Calculated properties

Q: What does PBEsol give for monoclinic Cd₆Te₅Se (Cm)?
A: The lowest optical phonon at the zone centre (negative if imaginary) is 25.61 cm⁻¹.

Q: What does r2SCAN give for orthorhombic HfZr₂Co₃Zn₃In₃ (Imm2) (+1% biaxial strain parallel to (001))?
A: The lowest optical phonon at the zone centre (negative if imaginary) is 43.85 cm⁻¹.

Q: What does r2SCAN+D3(BJ) give for trigonal TlSiS₃ (P-31m) (+1.5% biaxial strain parallel to (0001))?
A: The lowest optical phonon at the zone centre (negative if imaginary) is 28.34 cm⁻¹.

Task: estimate the r2SCAN result for GeSn4C (Cm).
Answer: lowest optical phonon at the zone centre (negative if imaginary) 39.71 cm⁻¹

Task: estimate the r2SCAN result for trigonal RbLaPbF₆ (P3).
Answer: lowest optical phonon at the zone centre (negative if imaginary) 29.10 cm⁻¹, mean electronic relative permittivity 2.758, long-wavelength refractive index (mean over directions) 1.661 and birefringence (extraordinary less ordinary index) 0.027

Q: What does EAM (force field) give for cubic PtCu₃ (Pm-3m) (pressure: 3 GPa)?
A: The lowest optical phonon at the zone centre (negative if imaginary) is 148.3 cm⁻¹.

Q: What does PBEsol give for LaTe2 (C2/m) (+1.5% uniaxial strain along [100], other dimensions held)?
A: The lowest optical phonon at the zone centre (negative if imaginary) is 39.67 cm⁻¹.

Q: What does PBEsol give for Ca3Hg2Ga (P4/mmm)?
A: The lowest optical phonon at the zone centre (negative if imaginary) is 48.33 cm⁻¹.

Task: estimate the PBEsol result for orthorhombic CaScZn₄ (Pmmm) (+1% biaxial strain parallel to (001)).
Answer: lowest optical phonon at the zone centre (negative if imaginary) 87.95 cm⁻¹

Task: estimate the r2SCAN result for BeMg3SeTe3 (Amm2).
Answer: lowest optical phonon at the zone centre (negative if imaginary) 48.69 cm⁻¹

Q: What does MACE-MPA-0 (machine-learned potential) give for monoclinic PbZrTi₂O₇ (P2₁/m)?
A: The lowest optical phonon at the zone centre (negative if imaginary) is 22.71 cm⁻¹.

Task: estimate the r2SCAN+D3(BJ) result for tetragonal BeCd₄S₅ (I-4) (pressure: 2 GPa).
Answer: lowest optical phonon at the zone centre (negative if imaginary) 60.21 cm⁻¹, mean electronic relative permittivity 5.461, long-wavelength refractive index (mean over directions) 2.337 and birefringence (extraordinary less ordinary index) 0.011

Task: estimate the r2SCAN result for Ir4NiPd3Si4 (I-42m).
Answer: lowest optical phonon at the zone centre (negative if imaginary) 45.40 cm⁻¹

Q: What does HSE06 give for cubic YZrZn₂ (Fm-3m)?
A: The lowest optical phonon at the zone centre (negative if imaginary) is 130.2 cm⁻¹.

Q: What does r2SCAN give for trigonal In₃As₂Sb (P31m)?
A: The lowest optical phonon at the zone centre (negative if imaginary) is 37.76 cm⁻¹, the mean lattice thermal conductivity at 300 K is 11.74 W/(m K), the lattice thermal conductivity across the c axis at 300 K is 11.62 W/(m K), the lattice thermal conductivity along the c axis at 300 K is 11.99 W/(m K) and the mean lattice thermal conductivity at 300 K with a single isotope of each element is 11.77 W/(m K).

Q: What does PBEsol give for tetragonal Cs₂Li₂SSe (P4mm)?
A: The lowest optical phonon at the zone centre (negative if imaginary) is 57.53 cm⁻¹, the mean electronic relative permittivity is 4.491, the long-wavelength refractive index (mean over directions) is 2.119 and the birefringence (extraordinary less ordinary index) is -0.065.